We ran DFT-r2SCAN on HfV4Mn5 [#123] and found that its density of states at the Fermi level with spin-orbit coupling is 0.64 per eV per atom and its E_coh with spin-orbit coupling is 4.26 eV/atom.
When Y2RhSnSi [#12] is calculated with DFT-r2SCAN, the density of states at the Fermi level with spin-orbit coupling is 0.52 per eV per atom.
When TaNiCuAl [#216] is calculated with DFT-r2SCAN, the density of states at the Fermi level with spin-orbit coupling is 0.44 per eV per atom and the E_coh with spin-orbit coupling is 5.17 eV/atom.
When GdOs2Si2 [#139] is calculated with DFT-r2SCAN, the density of states at the Fermi level with spin-orbit coupling is 0.54 per eV per atom.
We ran DFT-r2SCAN on HfZrRh6 [#123] and found that its density of states at the Fermi level with spin-orbit coupling is 0.77 per eV per atom and its E_coh with spin-orbit coupling is 6.15 eV/atom.
When PtAg2Au4 [#12] is calculated with DFT-r2SCAN, the density of states at the Fermi level with spin-orbit coupling is 0.32 per eV per atom.
We ran DFT-r2SCAN on Ca4Pt2Zn3 [#12] and found that its density of states at the Fermi level with spin-orbit coupling is 0.47 per eV per atom and its E_coh with spin-orbit coupling is 3.16 eV/atom.
We ran DFT-r2SCAN on NiPt2Sn4 [#166] and found that its density of states at the Fermi level with spin-orbit coupling is 0.33 per eV per atom.
We ran DFT-r2SCAN on Fe5IrSi2 [P-4m2] and found that its density of states at the Fermi level with spin-orbit coupling is 0.60 per eV per atom and its E_coh with spin-orbit coupling is 5.13 eV/atom.
When CsHgZnF6 [Imma] is calculated with DFT-r2SCAN, the density of states at the Fermi level with spin-orbit coupling is 0.29 per eV per atom.
When Ca2Ir4ZnSi3 [#115] is calculated with DFT-r2SCAN, the density of states at the Fermi level with spin-orbit coupling is 0.32 per eV per atom and the E_coh with spin-orbit coupling is 5.37 eV/atom.
When Zr12TaIn3 [P4/mmm] is calculated with DFT-r2SCAN, the density of states at the Fermi level with spin-orbit coupling is 0.91 per eV per atom.
When Sr2Pt4In3Ge [P-4m2] is calculated with DFT-r2SCAN, the density of states at the Fermi level with spin-orbit coupling is 0.44 per eV per atom.
When ZnPt2AuO6 [#65] is calculated with DFT-r2SCAN, the density of states at the Fermi level with spin-orbit coupling is 0.28 per eV per atom.
When Ta3WMn2 [P4/mmm] is calculated with DFT-r2SCAN, the density of states at the Fermi level with spin-orbit coupling is 0.64 per eV per atom and the E_coh with spin-orbit coupling is 6.17 eV/atom.
When MnRhIrGa [#216] is calculated with DFT-r2SCAN, the density of states at the Fermi level with spin-orbit coupling is 0.45 per eV per atom.